DFT results

1. rhombohedral Rh$_{3}$LiK$_{2}$F$_{12}$ (space group #166): DFT-HSE06 calculated E$_{gap}$ 3.6 eV
2. CaNiF4 (space group C2/c): r2SCAN+U 44 component of the elastic stiffness tensor in Voigt notation 46.4 GPa, 55 component of the elastic stiffness tensor in Voigt notation 43.3 GPa, 66 component of the elastic stiffness tensor in Voigt notation 38.2 GPa, 15 component of the elastic stiffness tensor in Voigt notation 5.4 GPa, 25 component of the elastic stiffness tensor in Voigt notation 9.1 GPa, 35 component of the elastic stiffness tensor in Voigt notation -7.0 GPa
3. hexagonal Ru$_{2}$SrBaO$_{6}$ (space group #194), 2 GPa: PET-OMAD-S (machine-learned potential) volume 13 Å3/atom
4. hexagonal TaTe$_{2}$ (space group #194), same cell size and shape as VTe$_{2}$: r2SCAN+rVV10 min. optical phonon freq. at Γ (imag. as negative) 24.33 cm⁻¹
5. orthorhombic Pd$_{2}$RhTi$_{2}$ (space group #63): DFT-r2SCAN imaginary part of the dielectric constant due to interband transitions at 0.5 eV 72, imaginary part of the dielectric constant due to interband transitions at 0.75 eV 36, imaginary part of the dielectric constant due to interband transitions at 1 eV 15, imaginary part of the dielectric constant due to interband transitions at 1.25 eV 11, imaginary part of the dielectric constant due to interband transitions at 1.5 eV 11, imaginary part of the dielectric constant due to interband transitions at 2 eV 18
6. cubic In$_{2}$O$_{3}$: revPBE+D3 ε$_{s}$ 12
7. C14H12S6 (space group C2/c): r2SCAN+rVV10 2p-projected electron count per C site in the occupied bands 3.1, 1s-projected electron count per H site in the occupied bands 0.6, H 1s-band center vs. VBM (occupied states) -6.08 eV, 3p-projected electron count per S site in the occupied bands 3.9, S 3p-band center vs. VBM (occupied states) -4.84 eV
8. monoclinic In$_{2}$Ag$_{2}$GeS$_{6}$ (space group #9): DFT-r2SCAN refractive index for polarisation parallel to the b-axis 2.405, RI for light linearly polarised in the direction θ = 53° (from z), φ = 0° (from x) 2.462, RI for light linearly polarised in the direction θ = 37° (from z), φ = 180° (from x) 2.483
9. rhombohedral SnAlAu$_{4}$Mg$_{2}$ (space group #166): DFT-r2SCAN N(E$_{F}$) including spin-orbit coupling 0.27 per eV per atom
10. scheelite-type VYO$_{4}$, (100) biaxial strain, ε = -1%: DFT-r2SCAN calculated E$_{gap}$ 3.1 eV; vs experimental value: unstrained VYO4 (I41/amd): band gap 3.8 eV
11. rhombohedral Al$_{3}$O$_{7}$P(10-11) slab (space group #160): DFT-r2SCAN (remark: may be polar) E$_{surf}$ 2.0 J m⁻²
12. orthorhombic CuPdMg$_{4}$La$_{2}$ (space group #38): DFT-r2SCAN imaginary part of the dielectric constant due to interband transitions at 3 eV 6.9, imaginary part of the dielectric constant due to interband transitions at 5 eV 5.8
13. In2Al3Sb5 (space group I-4m2), (100) surface, 4.5 Å film: DFT-HSE06 E$_{surf}$ 0.4 J m⁻²
14. cristobalite-type BAsO$_{4}$, N$_{\mathrm{O}}$ defect: DFT-HSE06 (remark: further charges may be stable) transition level ε(0/-1) measured from the VBM 3.64 eV, transition level ε(0/-1) measured down from the CBM 3.22 eV
15. orthorhombic TbCsSiS$_{4}$ (space group #19): r2SCAN and r2SCAN+rVV10 (remark: signs depend on the cell's orientation) electronic part of the linear electro-optic coefficient r$_{52}$ 0.16 pm/V, electronic part of the linear electro-optic coefficient r$_{63}$ 0.14 pm/V, electronic part of the linear electro-optic coefficient r$_{41}$ 0.17 pm/V
16. rhombohedral InScO (space group #166): DFT-HSE06 calculated E$_{gap}$ 0.0 eV